DFT results

Na2S (Fm-3m), (110) surface, 15.8 Å film by PBE+D3(BJ) (remark: doubtful: it includes the strain energy of another functional's geometry) → surface energy 0.61 J/m2